Computed values

With HISS, we obtain for orthorhombic Sc-Ti-Co-Ga compound ScTiCo₄Ga₆ (Amm2, no. 38) a volume of the unit cell (24 atoms) of 333.6 Å³.

With LAK, we obtain for cubic W-Au compound WAu (Pm-3m, no. 221) a volume of the unit cell (Z = 1) of 33.98 Å³ and a volume per atom of 16.99 Å³.

With r2SCAN, we obtain for BeZnTe2 (Pm) a volume of the unit cell of 408.2 Å³ and a number of atoms in the cell of 16.

Calculations on monoclinic Ag₅Fe₃Al₂O₁₀ (silver iron aluminum oxide) (Pm, no. 6) with r2SCAN yield a volume of the unit cell (Z = 1) of 264.6 Å³.

Calculations on trirutile zinc antimonate with r2SCAN+D3 yield a volume of the unit cell of 202.0 Å³ and a number of formula units Z of 2.

With r2SCAN, we obtain for trigonal Ru-Pd-Al-Sn compound RuPd₄Al₄Sn₂ (P-3m1, no. 164) a volume of the unit cell (11 atoms) of 178.1 Å³ and a volume per atom of 16.19 Å³.

With r2SCAN, we obtain for Tl2Cu2SnTe4 (Fmm2) a volume of the unit cell (Z = 4) of 1051 Å³ and a volume per atom of 29.20 Å³.

Calculations on tetragonal Au-In compound Au₅In (P4/mmm, no. 123) with AM05 yield a volume of the unit cell of 108.5 Å³ and a number of atoms in the cell of 6.

Calculations on β-oxalic acid (C₂H₂O₄) with PBEsol+D3 yield a volume of the unit cell (Z = 2) of 136.7 Å³.

Calculations on Co2NiCu2 (R3m) with MACE-MPA-0 (machine-learned potential) yield a volume of the unit cell (hexagonal axes, 15 atoms) of 170.0 Å³.

With r2SCAN, we obtain for monoclinic Pt₆Cu₅As (platinum copper arsenide) (C2/m, no. 12) a volume of the unit cell of 335.5 Å³, a number of atoms in the cell of 24 and a volume per atom of 13.98 Å³.

Calculations on Al4P3As (Amm2) with PBE yield a volume of the unit cell of 343.9 Å³ and a number of atoms in the cell of 16.

With MACE-MPA-0 (machine-learned potential), we obtain for tetragonal Si₃C (P-4m2, no. 115) (remark: doubtful: it relaxed to a cell whose proportions differ from the given one's by over 8%) a volume of the unit cell of 57.75 Å³, a number of atoms in the cell of 4 and a volume per atom of 14.44 Å³.

With r2SCAN, we obtain for Nb2CSi (Imm2) a volume of the unit cell of 105.5 Å³, a number of atoms in the cell of 8 and a volume per atom of 13.19 Å³.

With PBEsol, we obtain for monoclinic SnSi₂O₆ (C2, no. 5) a volume of the unit cell of 254.3 Å³ and a number of atoms in the cell of 18.

With PET-OMAD-S (machine-learned potential), we obtain for orthorhombic SnSi₅Ge₄ (Imm2, no. 44) a volume of the unit cell of 444.9 Å³ and a number of formula units Z of 2.

Calculations on La3V2N6 (I4/mmm) with r2SCAN yield a volume of the unit cell of 304.0 Å³ and a number of atoms in the cell of 22.

With PBE, we obtain for trigonal Ti₃CN₂ (P-3m1, no. 164) a volume of the unit cell of 58.65 Å³, a number of formula units Z of 1 and a volume per atom of 9.774 Å³.

Calculations on orthorhombic Gd-Ir-Cu compound GdIrCu (Pnma, no. 62) with r2SCAN yield a volume of the unit cell (12 atoms) of 220.0 Å³.

Calculations on orthorhombic W-Co-Cu compound W₂CoCu (Pmm2, no. 25) with BEEF-vdW yield a volume of the unit cell of 54.69 Å³ and a number of formula units Z of 1.

Calculations on trigonal Cd₃S₂Se (P-3m1, no. 164) with PBEsol yield a volume of the unit cell of 123.1 Å³ and a number of atoms in the cell of 6.

With r2SCAN, we obtain for cubic praseodymium sesquioxide a volume of the unit cell of 1429 Å³, a number of formula units Z of 16 and a volume per atom of 17.86 Å³.

Calculations on Ga5P2As3 (I-4m2) with vdW-DF2 yield a volume of the unit cell (20 atoms) of 488.9 Å³.

With r2SCAN, we obtain for Be2SnSiAs4 (I-4) a volume of the unit cell of 329.0 Å³ and a number of atoms in the cell of 16.